DFT results

MnO (P63/mmc) / r2SCAN+U / largest altermagnetic splitting 0.25 eV / mean altermagnetic splitting 0.024 eV / lead of the best altermagnetic order over the best other 0.2 meV per magnetic atom
Fe2O(PO4) (I41md) / r2SCAN+U / largest altermagnetic splitting 0.56 eV / mean altermagnetic splitting 0.204 eV / lead of the best altermagnetic order over the best other 25.7 meV per magnetic atom
lithiated spinel LiMnO2 / r2SCAN+U / largest altermagnetic splitting 0.31 eV / mean altermagnetic splitting 0.076 eV
YFeO3 (R3c) / r²SCAN / largest altermagnetic splitting 0.13 eV / mean altermagnetic splitting 0.025 eV / lead of the best altermagnetic order over the best other 81.3 meV per magnetic atom